According to PBEsol+DMFT at 600 K, paramagnetic, hausmannite (Mn3O4) (double counting: following, kelvin: 600) has an Eg (DMFT, paramagnetic) of 1.5 eV, a largest long-lived local moment along one axis in paramagnetic DMFT of 4.8 μ_B and a maximum root-mean-square z component of the instantaneous local moment in DMFT of 4.82 μ_B. At the r2SCAN+U level, F4MoTl in #109 shows a largest atom-resolved magnetic moment of 1.61 μ_B, a magnetisation μ0M of 0.00 T and a ferromagnetic stabilization energy relative to the lowest competing magnetic order of -21 meV per magnetic atom. At the r²SCAN level, MnTlAs in P4/nmm shows a volumetric mass density of 7.54 g cm⁻³, an atomisation energy per atom of 3.04 eV/atom and a DOS at the Fermi level of 0.059 per eV per atom. At the GGA-PBE level, AlGaP2 in #115 (remark: without LO-TO splitting) shows an ω_max(Γ) of 424 cm^-1. At the HSE06 level, HfMgN2 in #141 shows a calculated Eg (direct) of 1.80 eV, a volumetric mass density of 8.59 g cm⁻³ and an energy above the convex hull of competing phases of -148 meV atom⁻¹. At the r²SCAN level, SmRuAsO in P4/nmm shows a formation energy per atom of -2.1 eV/atom. According to HSE06@PBE, a free-standing 2D crystal of PtSe4Sn has a calculated Eg^dir of 1.873 eV. According to GGA-PBE, AsCuGeTi in #129 has a volumetric mass density of 6.96 g cm⁻³, an energy above the convex hull of competing phases of 45 meV atom⁻¹, an atomisation energy per atom of 4.30 eV/atom and a DOS at the Fermi level of 0.23 per eV per atom. According to r²SCAN, TlYI4 in P-1 has a formation energy per atom of -1.3 eV/atom. At the r²SCAN level, MoO6RbV in #9 shows a calculated Eg (direct) of 2.75 eV. According to r2SCANh, CdGeK2O4 in #82 has a calculated bandgap energy of 3.9 eV. According to HSE06, Br2ClCsGe in #8 has a calculated Eg (direct) of 1.71 eV.